Calculated properties

[PBE+D4] calcium difluoride (Fm3̄m, No. 225): volume of the unit cell = 168.0 Å³, number of atoms in the cell = 12
[DFT (r2SCAN)] PbCs₄O₄ (Cmcm, No. 63): volume of the unit cell = 978.5 Å³, number of formula units Z = 4